Simulation summary

Formula; Space group; System; Functional; Remark; Result
LaYAgZn; P4mm; -; r2SCAN; metallic, and in good metals electrons carry most of the heat; "bulk over shear modulus 2.29; longitudinal sound speed 3.77 km/s; transverse sound speed 1.98 km/s; mean sound speed 2.21 km/s; Debye temperature 225 K; minimum lattice thermal conductivity 0.50 W/(m K)"
In2MoO4(TeO3)2; P21/c; Te-on-In antisite defect, at (0.18, 0.74, 0.13), Wyckoff 4e, for the growth condition that minimizes the defect's E_f; r2SCAN+rVV10 with HSE06 band edges; further charges may be stable; "formation energy with Fermi level at valence band top (charge +3) -4.22 eV; formation energy with Fermi level at valence band top (charge +2) -2.36 eV; formation energy with Fermi level at valence band top (charge +1) -1.37 eV"
Ba3CaPd8; R3m; -; r2SCAN; -; "absorption of a small sphere in water (400 to 700 nm) 16 μm²/μm³; absorption of a small sphere in water (700 to 1350 nm) 3.9 μm²/μm³"
AgIn3Bi2; Cmcm; -; r2SCAN+rVV10; -; "colour CIELAB (L*) 90; colour CIELAB (a*) 0.00; colour CIELAB (b*) -1; colour CIELAB (C*) 1"